Calculated properties

crystal & space group & method & result \\
\hline
Nb$_3$InBi & P-6m2, hexagonal & r2SCAN+rVV10 & unit-cell volume (5 atoms) 111.3 Å³ \\
KSn$_3$Br$_7$ & C2/m, monoclinic & r2SCAN+rVV10 & unit-cell volume (22 atoms) 704.9 Å³; volume per atom 32.04 Å³ \\
Co$_4$Ni$_2$Pt$_3$ & C2/m, monoclinic & DFT-PBEsol & unit-cell volume (Z = 2) 221.6 Å³; volume per atom 12.31 Å³ \\
ferroelectric LiNbO3 & R3c & DFT-PBEsol & unit-cell volume (hexagonal axes, Z = 6) 315.3 Å³ \\
Al2LaZn3 & P6/mmm & r2SCAN-L & unit-cell volume 111.7 Å³; number of formula units Z 1; volume per atom 18.61 Å³ \\
LaBrCl2 & P21/m & r2SCAN+rVV10 & unit-cell volume 221.4 Å³; number of atoms in the cell 8 \\
Ba$_2$GdInSe$_5$ & Cmc2$_1$, orthorhombic & BEEF-vdW & unit-cell volume (36 atoms) 1141 Å³ \\
GaB3Sb4 & P-43m & DFT-PBEsol & unit-cell volume 162.7 Å³; number of formula units Z 1 \\